r2SCAN+rVV10 gives Cl3CrNa (P2_1/c) a volume of the conventional unit cell of 420.6 Å³, a number of formula units Z of 4 and a volume per atom of 21.03 Å³.